DFT results

La5BiAs4 (R-3m) was studied in r²SCAN+rVV10, where its conventional cell volume (hexagonal axes) equals 921.0 Å³, its number of atoms in the cell equals 30 and its volume per atom equals 30.70 Å³.
Cu3Ti (Fm-3m) was studied in EAM (force field), where its volume of the conventional unit cell (16 atoms) equals 219.0 Å³.
Rb3NiO2 (P42/mnm) was studied in DFT (r2SCAN), where its volume of the unit cell equals 288.6 Å³, its number of formula units Z equals 2 and its volume per atom equals 24.05 Å³.
Within PET-OMat-S+D3(BJ) (machine-learned potential), germanium diselenide (Fdd2) is found to have a cell volume (Z = 24) of 2085 Å³ and a volume per atom of 28.96 Å³.
Within DFT (r2SCAN), thallium lead iodide (Cmcm) is found to have a cell volume V of 844.8 Å³ and a number of atoms in the cell of 20.
BaLiP (P63/mmc) was studied in DFT-PBEsol, where its unit cell volume (Z = 2) equals 148.0 Å³.
Ni4Rb11Te3O19 (P1) was studied in r²SCAN+U, where its unit cell volume (Z = 1) equals 611.2 Å³.
K2Na2O3 (Immm) was studied in r²SCAN+rVV10, where its volume of the conventional unit cell equals 244.0 Å³, its number of formula units Z equals 2 and its volume per atom equals 17.43 Å³.
Within DFT-PBEsol, Pd3FeMn2 (Cmmm) is found to have a cell volume V of 166.7 Å³ and a number of formula units Z of 2.
potassium fluoride (Fm-3m) was studied in DFT-PBEsol, where its cell volume V equals 149.1 Å³, its number of formula units Z equals 4 and its volume per atom equals 18.63 Å³.
Hf2Nb4CN5 (P3m1) was studied in DFT (r2SCAN), where its unit cell volume equals 133.9 Å³, its number of formula units Z equals 1 and its volume per atom equals 11.15 Å³.
Within DFT-PBE, YFe5 (P6/mmm) is found to have a conventional cell volume (Z = 1) of 85.26 Å³.
ZnIr2Ti (P4/mmm) was studied in r²SCAN+SOC, where its volume of the unit cell (Z = 1) equals 56.30 Å³.
Within SevenNet-0 (machine-learned potential), Heusler BiPd2Y is found to have a unit cell volume of 336.1 Å³ and a number of formula units Z of 4.
RuNd6Br10 (P-1) was studied in r²SCAN+rVV10, where its unit cell volume (17 atoms) equals 568.3 Å³.
YHTeSe (Pm) was studied in rev-vdW-DF2, where its volume of the unit cell equals 215.2 Å³ and its number of atoms in the cell equals 8.